Simulation summary

NiCuGa2 in Pnma; r2SCAN; energy above the convex hull: 106 meV atom⁻¹; cohesive energy per atom: 3.76 eV/atom; D(E_F): 0.27 per eV per atom; γ_band: 2.56 mJ/(mol K²); density: 8.35 g/cm^3
hexagonal CTeTi2 in P63/mmc; r2SCAN; energy above the convex hull: 88 meV atom⁻¹; cohesive energy per atom: 5.65 eV/atom; D(E_F): 0.32 per eV per atom; γ_band: 3.00 mJ/(mol K²); density: 6.47 g/cm^3; formation energy per atom including spin-orbit coupling: -0.834 eV/atom
Sc5Co4Sn in P4/mmm; r2SCAN; energy above the convex hull: 50 meV atom⁻¹; cohesive energy per atom: 4.59 eV/atom; D(E_F): 0.31 per eV per atom; γ_band: 7.4 mJ/(mol K²); density: 5.66 g/cm^3; formation energy per atom including spin-orbit coupling: -0.364 eV/atom
cubic ordered Mg0.5Zn0.5Cu in Fm-3m; r2SCAN; energy above the convex hull: 69 meV atom⁻¹; cohesive energy per atom: 2.84 eV/atom; D(E_F): 0.26 per eV per atom; γ_band: 1.22 mJ/(mol K²); density: 6.65 g/cm^3
SrCu6As4 in I4/mmm; r2SCAN; energy above the convex hull: 21 meV atom⁻¹; cohesive energy per atom: 3.59 eV/atom; D(E_F): 0.32 per eV per atom; γ_band: 8.1 mJ/(mol K²); density: 6.94 g/cm^3
BaPd3Ge2 in P6/mmm; r2SCAN; energy above the convex hull: 74 meV atom⁻¹; cohesive energy per atom: 4.30 eV/atom; D(E_F): 0.67 per eV per atom; γ_band: 9.54 mJ/(mol K²); density: 8.40 g/cm^3
rhombohedral AsScSeY in R3m; r2SCAN; energy above the convex hull: 84 meV atom⁻¹; cohesive energy per atom: 5.18 eV/atom; D(E_F): 0.59 per eV per atom; γ_band: 5.52 mJ/(mol K²); density: 5.27 g/cm^3
orthorhombic AlGeMn4 in Pmc21; r2SCAN; energy above the convex hull: 39 meV atom⁻¹; cohesive energy per atom: 3.57 eV/atom; D(E_F): 0.68 per eV per atom; γ_band: 9.66 mJ/(mol K²); density: 6.24 g/cm^3
Tl3Cu2Br2Cl5 in I4/mmm; r2SCAN+rVV10; energy above the convex hull: 6 meV atom⁻¹; cohesive energy per atom: 3.00 eV/atom; D(E_F): 0.20 per eV per atom; γ_band: 5.6 mJ/(mol K²); density: 6.03 g/cm^3; formation energy per atom including spin-orbit coupling: -0.883 eV/atom
Na2CuSnBr6 in R3; r2SCAN+rVV10; energy above the convex hull: 55 meV atom⁻¹; cohesive energy per atom: 2.93 eV/atom; D(E_F): 0.22 per eV per atom; γ_band: 5.1 mJ/(mol K²); density: 4.26 g/cm^3; formation energy per atom including spin-orbit coupling: -1.048 eV/atom
Y6ScPd3 in Cmc21; r2SCAN; energy above the convex hull: 86 meV atom⁻¹; cohesive energy per atom: 4.60 eV/atom; D(E_F): 0.88 per eV per atom; γ_band: 20.7 mJ/(mol K²); density: 5.57 g/cm^3
tetragonal Cu2InMg2Sc5 in P4/mbm; r2SCAN; energy above the convex hull: 75 meV atom⁻¹; cohesive energy per atom: 3.57 eV/atom; D(E_F): 0.90 per eV per atom; γ_band: 21.3 mJ/(mol K²); density: 3.93 g/cm^3
La3CoGa3Si2 in P-62m; r2SCAN; energy above the convex hull: 182 meV atom⁻¹; cohesive energy per atom: 4.41 eV/atom; D(E_F): 0.28 per eV per atom; γ_band: 6.03 mJ/(mol K²); density: 6.32 g/cm^3
tetragonal Ga4La2PtRh3 in P-4m2; r2SCAN; energy above the convex hull: 43 meV atom⁻¹; cohesive energy per atom: 5.04 eV/atom; D(E_F): 0.50 per eV per atom; γ_band: 11.9 mJ/(mol K²); density: 9.31 g/cm^3; formation energy per atom including spin-orbit coupling: -0.915 eV/atom
trigonal BiO6OsSr in P-31c; r2SCAN; energy above the convex hull: 24 meV atom⁻¹; cohesive energy per atom: 4.89 eV/atom; D(E_F): 0.43 per eV per atom; γ_band: 9.09 mJ/(mol K²); density: 7.04 g/cm^3; formation energy per atom including spin-orbit coupling: -1.591 eV/atom
BaCaRh2Si2 in P4mm; r2SCAN+rVV10; energy above the convex hull: 23 meV atom⁻¹; cohesive energy per atom: 5.13 eV/atom; D(E_F): 0.45 per eV per atom; γ_band: 6.36 mJ/(mol K²); density: 5.14 g/cm^3
monoclinic AmBr6Cu in C2/m; r2SCAN+rVV10; energy above the convex hull: 94 meV atom⁻¹; cohesive energy per atom: 2.94 eV/atom; D(E_F): 0.20 per eV per atom; γ_band: 3.84 mJ/(mol K²); density: 5.45 g/cm^3; formation energy per atom including spin-orbit coupling: -1.016 eV/atom
CoTaSe4 in Pmn21; r2SCAN+rVV10; energy above the convex hull: 0.0 meV atom⁻¹; cohesive energy per atom: 4.69 eV/atom; D(E_F): 0.12 per eV per atom; γ_band: 1.74 mJ/(mol K²); density: 7.36 g/cm^3; formation energy per atom including spin-orbit coupling: -0.669 eV/atom
monoclinic AsHf8Sb2 in C2/m; r2SCAN; energy above the convex hull: 79 meV atom⁻¹; cohesive energy per atom: 5.84 eV/atom; D(E_F): 0.63 per eV per atom; γ_band: 16.3 mJ/(mol K²); density: 12.02 g/cm^3; formation energy per atom including spin-orbit coupling: -0.487 eV/atom
Ti2MnAl in P4/mmm; r2SCAN; energy above the convex hull: 51 meV atom⁻¹; cohesive energy per atom: 4.36 eV/atom; D(E_F): 0.32 per eV per atom; γ_band: 2.96 mJ/(mol K²); density: 5.10 g/cm^3
tetragonal HfNiRhZn in I-4m2; r2SCAN; energy above the convex hull: 46 meV atom⁻¹; cohesive energy per atom: 5.10 eV/atom; D(E_F): 0.31 per eV per atom; γ_band: 2.92 mJ/(mol K²); density: 11.68 g/cm^3; formation energy per atom including spin-orbit coupling: -0.626 eV/atom
monoclinic CSc3Se2 in C2/m; r2SCAN; energy above the convex hull: 0.0 meV atom⁻¹; cohesive energy per atom: 5.67 eV/atom; D(E_F): 0.36 per eV per atom; γ_band: 5.16 mJ/(mol K²); density: 4.77 g/cm^3
cubic AlFe6Y12 in Im-3; r2SCAN; energy above the convex hull: 85 meV atom⁻¹; cohesive energy per atom: 4.24 eV/atom; D(E_F): 0.84 per eV per atom; γ_band: 37.8 mJ/(mol K²); density: 5.03 g/cm^3
tetragonal GePdZr4 in P4/mcc; r2SCAN; energy above the convex hull: 37 meV atom⁻¹; cohesive energy per atom: 5.73 eV/atom; D(E_F): 0.68 per eV per atom; γ_band: 9.54 mJ/(mol K²); density: 7.46 g/cm^3